Calculations on LiVCl2F4 (I4/mmm) with r2SCAN+rVV10 yield a distance to the convex hull of 56 meV atom⁻¹, a crystal binding energy relative to isolated atoms of 4.10 eV per atom and a calculated density of 2.52 g/cm3.
With r2SCAN+rVV10 shifted to the HSE06 gap, we obtain for C11H10Cl2N2NiO (P-1, #2) a n(0) of 1.81, an ε_inf of 3.27, a refractive index n (λ = 589 nm) of 1.86, a Δn(λ → ∞) of 0.235, a Δn(589 nm) of 0.277 and an absorption threshold for vertical transitions at α = 1 μm⁻¹ of 3.17 eV.
Calculations on Rh_{Mg} in B3 MgSe (6.25% Rh-doped) with DFT-PBEsol yield a computed widest band gap in the vicinity of the Fermi level of 0.686 eV and a computed electronic gap between occupied and empty levels of 0.686 eV. Measurements on undoped MgSe (zinc blende, F-43m) find a band gap of 4.05 eV (300 K).
Calculations on La2Cu2As3O (P21/m, #11) with DFT-r2SCAN yield an incompressibility of 83 GPa.
With DFT-r2SCAN, we obtain for BaPdCuIn (R3m, #160) an incompressibility of 51 GPa.
With DFT-r2SCAN, we obtain for Zr2PtGa2 (P4/mbm, #127) (remark: metallic, and in good metals electrons carry most of the heat) a Pugh ratio (K/G) of 1.99, a longitudinal sound velocity v_L of 5.12 km s⁻¹, a speed of sound (transverse waves) of 2.81 km s⁻¹, an average acoustic velocity of 3.13 km s⁻¹, a θ_D of 357 K and a glass limit of κ_lat of 0.87 W/(m K).
With DFT-PBEsol, we obtain for YCd2NbO6 (R3, #146) an effective mass of electrons of 0.44 m0.
With DFT-r2SCAN, we obtain for Ti2MnNiIr2Ga2 (P-4m2, #115) a magnetization M of 0.3 Bohr magnetons per atom.
Calculations on WPt12In3 (P4/mmm, #123) with DFT-r2SCAN yield a ΔE_f of -0.4 eV per atom.
With DFT-r2SCAN, we obtain for CdAsP (C2, #5) (pressurized to 0.5 GPa) a computed energy band gap of 0.0 eV.
With r2SCAN+rVV10, we obtain for C6H12N4OS (P-1, #2) a shear elastic modulus of 7.9 GPa, a Young's modulus of 20.5 GPa, a Poisson ratio (ν) of 0.30, a calculated density of 1.47 g/cm3, a hydrostatic bulk modulus of 14.1 GPa and a universal elastic anisotropy index of 12.
Calculations on GdAt2Cl (C2/m) with r2SCAN+rVV10 yield a magnitude of the Gd spin magnetic moment with spin-orbit coupling of 6.93 μB.